Simulation summary

Cd₄Al₆PoO₁₂ (I4̄3m) | r²SCAN | electrons per atom (filled shells, Cd 4d): 9.9 | band centre from the valence band top (filled shells, Cd 4d): -6.59 eV | electrons per atom (filled shells, Al 3p): 0.7 | band centre from the valence band top (filled shells, Al 3p): -3.31 eV | electrons per atom (filled shells, Po 6p): 4.9 | band centre from the valence band top (filled shells, Po 6p): -0.36 eV
potassium zirconium chloride K₂Zr₃Cl₉ (C2/m) | r2SCAN+rVV10 | electrons per atom (filled shells, K 3p): 6.0 | band centre from the valence band top (filled shells, K 3p): -13.94 eV | electrons per atom (filled shells, Zr 4d): 2.7 | band centre from the valence band top (filled shells, Zr 4d): -3.03 eV | electrons per atom (filled shells, Cl 3p): 5.5 | band centre from the valence band top (filled shells, Cl 3p): -4.44 eV
C₅H₉NO₃S (P1̄) | r2SCAN+rVV10 | electrons per atom (filled shells, N 2p): 3.2 | band centre from the valence band top (filled shells, N 2p): -4.72 eV | electrons per atom (filled shells, S 3p): 3.9 | band centre from the valence band top (filled shells, S 3p): -2.67 eV
gadolinium iridium germanide GdIrGe₂ (Immm) | r²SCAN | electrons per atom (filled shells, Gd 5d): 2.2 | band centre from the Fermi level (filled shells, Gd 5d): -2.90 eV | electrons per atom (filled shells, Gd 4f): 7.1 | band centre from the Fermi level (filled shells, Gd 4f): -5.25 eV | electrons per atom (filled shells, Ir 5d): 8.1 | band centre from the Fermi level (filled shells, Ir 5d): -3.08 eV
Ti2PdPt (Cmmm) | r²SCAN | electrons per atom (filled shells, Ti 3d): 2.8 | band centre from the Fermi level (filled shells, Ti 3d): -2.01 eV | electrons per atom (filled shells, Pd 4d): 9.2 | band centre from the Fermi level (filled shells, Pd 4d): -3.88 eV | electrons per atom (filled shells, Pt 5d): 8.9 | band centre from the Fermi level (filled shells, Pt 5d): -4.19 eV
intermetallic ThCu₃Al₂ (Cmmm) | r²SCAN | electrons per atom (filled shells, Th 6d): 3.2 | band centre from the Fermi level (filled shells, Th 6d): -2.53 eV | electrons per atom (filled shells, Th 5f): 0.5 | band centre from the Fermi level (filled shells, Th 5f): -1.92 eV | electrons per atom (filled shells, Cu 3d): 9.7 | band centre from the Fermi level (filled shells, Cu 3d): -3.52 eV
Sr2Mg3Zn4 (Cmce) | r²SCAN | electrons per atom (filled shells, Zn 3d): 10 | band centre from the Fermi level (filled shells, Zn 3d): -7.34 eV
nickel cobalt telluride NiCo₂Te₄ (C2/m) | r²SCAN | electrons per atom (filled shells, Te 5p): 4.2 | band centre from the Fermi level (filled shells, Te 5p): -3.98 eV
intermetallic Mo₅CrGa₂ (P4̄m2) | r²SCAN | electrons per atom (filled shells, Mo 4d): 5.3 | band centre from the Fermi level (filled shells, Mo 4d): -2.67 eV | electrons per atom (filled shells, Cr 3d): 5.1 | band centre from the Fermi level (filled shells, Cr 3d): -2.05 eV | electrons per atom (filled shells, Ga 4s): 1.0 | band centre from the Fermi level (filled shells, Ga 4s): -7.69 eV
intermetallic Rh₃Ga₂Al₂ (R3̄m) | r²SCAN | electrons per atom (filled shells, Al 3p): 1.9 | band centre from the Fermi level (filled shells, Al 3p): -4.17 eV
C₁₉H₁₆N₂O₂ (P1̄) | r2SCAN+rVV10 | electrons per atom (filled shells, C 2p): 2.8 | band centre from the valence band top (filled shells, C 2p): -4.69 eV | electrons per atom (filled shells, H 1s): 0.7 | band centre from the valence band top (filled shells, H 1s): -5.40 eV | electrons per atom (filled shells, O 2p): 4.4 | band centre from the valence band top (filled shells, O 2p): -4.06 eV
Na₃Fe₂SbO₆ (C2/m) | r2SCAN+U | electrons per atom (filled shells, O 2p): 5.2 | band centre from the valence band top (filled shells, O 2p): -3.80 eV